Crystal & Space group & System & Functional & Remark & Result \\
\hline
GaZnMg$_2$ & P4/mmm, #123 & - & r2SCAN & - & principal component of the electric field gradient at the magnesium site -0.15 ×10²¹ V/m²; Mg quadrupolar asymmetry parameter η$_Q$ 0.00; magnitude of e²qQ/h at the Mg site 0.707 MHz; highest-frequency Mg NQR line 0.212 MHz; principal component of the electric field gradient at the zinc site 0.60 ×10²¹ V/m²; Zn quadrupolar asymmetry parameter η$_Q$ 0.00 \\
OsTl$_2$KCl$_8$ & P2/m, #10 & 189Os nuclear gamma resonance (NGR) spectrum & r²SCAN+rVV10 & - & δ(Os) relative to the ¹⁸⁹Ir source 0.51 mm/s \\
InZn$_2$Rh$_4$Zr & P4/mmm, #123 & - & r2SCAN & - & orbital-resolved DOS at E$_F$ for Zr 4d (eV⁻¹ per Zr atom) 0.20; orbital-resolved DOS at E$_F$ for Rh 4d (eV⁻¹ per Rh atom) 0.23; orbital-resolved DOS at E$_F$ for Zn 3d (eV⁻¹ per Zn atom) 0.005; orbital-resolved DOS at E$_F$ for In 5s (eV⁻¹ per In atom) 0.006; orbital-resolved DOS at E$_F$ for In 5p (eV⁻¹ per In atom) 0.15 \\
Se$_2$Cl & C2/m, #12 & - & rev-vdW-DF2 & - & cell volume per atom 25.6 A^3/atom \\
Ga5N2PAs2 & R3m & -2.4% biaxial strain in the (0001) plane & mBEEF & - & DOS within ~0.2 eV of E$_F$ 0.056 states/eV per atom \\
NaScGe₂O₆ pyroxene & - & - & HSE06 & - & largest principal value of the lattice thermal conductivity tensor at 300 K (HSE06, phonon BTE) 4.22 W m⁻¹ K⁻¹ \\
PdNiMgO$_4$ & Imma, #74 & - & r²SCAN+U & - & b-axis electron effective mass 0.77 mₑ; electron effective mass m$_e$* along the a direction 0.90 mₑ; electron effective mass along [001] 1.5 mₑ \\
CuZr$_2$Sb$_3$ & P$\bar{4}$m2, #115 & - & PBEsol with spin–orbit coupling & - & intrinsic resistivity at 300 K 45.0 μΩ-cm \\
MgAg$_2$GeO$_4$ & I$\bar{4}$, #82 & N dopant on an O site, μ$_i$ fixed by the host's decomposition phases & r²SCAN with HSE06 band edges & - & formation energy at the VBM for charge state +1 4.07 eV; formation energy at the VBM for charge state 0 4.78 eV; formation energy at the VBM for charge state -1 6.63 eV \\
Sr2PbO4-type dicadmium stannate & - & holes in the valence band & r²SCAN with spin–orbit coupling & The undoped crystal's own electrons and holes change the coefficient by 10 μV/K or more up to 10¹⁸ per cm³ at 900 K, and the second set's often at heavier doping and lower temperature too. Those values hang on the gap, and on giving electrons and holes the same relaxation time. r2SCAN usually makes a gap too narrow. HSE06 gives these bands a gap of 2.05 eV & Seebeck coefficient α for a doping density of 1e+18/cm³ at 600 K 810 μV/K; Seebeck coefficient α for a doping density of 1e+19/cm³ at 600 K 612 μV/K; Seebeck coefficient α for a doping density of 1e+20/cm³ at 600 K 413 μV/K; Seebeck coefficient α for a doping density of 1e+21/cm³ at 600 K 216 μV/K \\
a-SnO$_2$ & - & Si dopant on a Sn site, mean over sites, Fermi level at the valence band's top, against Si and grey Sn & r2SCAN & the same calculation in HSE06 failed its lab check; a learned potential made the glass & formation energy of the +1 charge state -2.58 eV; formation energy of the 0 charge state -2.46 eV \\
cesium cerium silver sulfide Cs$_{3}$Ce$_{2}$AgS$_{6}$ & C2/m & - & r²SCAN+rVV10 & - & cell volume per atom 29.1 A^3/atom \\